Calculated properties

r2SCAN+D4 predicts that Ge5Te4S (space group R3m) has a mass density of 5.68 g/cm^3.

r²SCAN predicts that rhombohedral BC2U5 (space group R-3m) has a mass density of 16.59 g/cm^3, an energy above the convex hull of competing phases of 81 meV/atom, a cohesive energy (E_coh) of 6.31 eV atom⁻¹ and a N(EF) of 1.84 per eV per atom.

r²SCAN gives hexagonal AuGa (space group P63/mmc) a mass density of 11.84 g/cm^3, an energy above the convex hull of competing phases of 27 meV/atom, a cohesive energy (E_coh) of 3.32 eV atom⁻¹ and a N(EF) of 0.33 per eV per atom.

r²SCAN gives tetragonal KMgSb (space group P4/nmm) a net spin moment of 0.0 μ_B/atom.

r²SCAN gives NaCrN2 (space group I-42d) a mass density of 3.26 g/cm^3, an energy above the convex hull of competing phases of 60 meV/atom, a cohesive energy (E_coh) of 4.03 eV atom⁻¹ and a N(EF) of 0.28 per eV per atom.

r²SCAN predicts that rhombohedral Be2Ca2N4Zr (space group R-3m) has a mean atomic volume of 11 Å³/atom.

EAM (force field) predicts that rhombohedral AgAl6 (space group R-3) has a softest optical mode frequency at q = 0 (negative if unstable) of 112.5 1/cm.

r2SCAN+rVV10 gives trigonal Hf2S6Zr (space group P-31m) a ΔHf of -1.8 eV atom⁻¹.